Task: estimate the r²SCAN+rVV10 result for Bi2Se3O10(110) [C2/c] on a SnSb2Te4(0001) [R-3m] substrate.
Answer: ideal work of separation 0.18 J/m2, smallest cross-interface atomic separation 3.11 Å and interfacial dipole 0.20 eV

Q: What does r²SCAN+rVV10 give for K(110) [Im-3m] on a TiB2(10-11) [P6/mmm] substrate?
A: The ideal work of separation is 1.09 J/m2, the smallest cross-interface atomic separation is 2.92 Å and the contact potential difference V_CPD is -2.16 eV.

Task: estimate the r²SCAN+rVV10 result for Ni3Ge(100) [Pm-3m] on a ZrW2(100) [Fd-3m] substrate.
Answer: ideal work of separation 5.75 J/m2, smallest cross-interface atomic separation 2.37 Å and contact potential difference V_CPD 1.05 eV

Q: What does r²SCAN+rVV10 give for Na3P(0001) [P63/mmc] on a SnSe(010) [Cmcm] substrate?
A: The ideal work of separation is 0.564 J/m2, the smallest cross-interface atomic separation is 2.67 Å and the interfacial dipole is -1.94 eV.

Q: What does r²SCAN+rVV10 give for NaCl(100) [Fm-3m] on a KZnF3(100) [Pm-3m] substrate, coincidence cell 3?
A: The ideal work of separation is 0.439 J/m2, the smallest cross-interface atomic separation is 2.30 Å and the interfacial dipole is -0.822 eV.

Q: What does r²SCAN+rVV10 give for NiS(02-21) [R3m] on a SiC2N4(110) [Pn-3m] substrate (remark: this method failed a lab check: work of separation)?
A: The ideal work of separation is 0.38 J/m2.

Q: What does r²SCAN+rVV10 give for TiRe(110) [Pm-3m] on a MgS(100) [Fm-3m] substrate (remark: this method failed a lab check: work of separation)?
A: The ideal work of separation is 1.47 J/m2.

Q: What does r²SCAN+rVV10 give for Au(111) [Fm-3m] on a MnPS3(001) [C2/m] substrate, coincidence cell 2 (remark: this method failed a lab check: work of separation)?
A: The ideal work of separation is 0.455 J/m2.

Task: estimate the r²SCAN+rVV10 result for Zr(10-11) [P63/mmc] on a Pd2Si(11-21) [P-62m] substrate, coincidence cell 2.
Answer: ideal work of separation 3.91 J/m2, smallest cross-interface atomic separation 2.72 Å and contact potential difference V_CPD -1.08 eV

Q: What does r²SCAN+rVV10 give for Pm-3m PrMg(110) on R3c BiFeO3(11-20) (remark: this method failed a lab check: work of separation)?
A: The ideal work of separation is 3.49 J/m2.

Q: What does r²SCAN+rVV10 give for MoSe2(0001) [P63/mmc] on a Ge(111) [Fd-3m] substrate, coincidence cell 2?
A: The ideal work of separation is 0.606 J/m2, the smallest cross-interface atomic separation is 2.80 Å and the interfacial dipole is -0.357 eV.

Q: What does r²SCAN+rVV10 give for Pm-3m K3OI(100) on P21/c La2Si2O7(011)?
A: The ideal work of separation is 1.81 J/m2 and the smallest cross-interface atomic separation is 2.18 Å.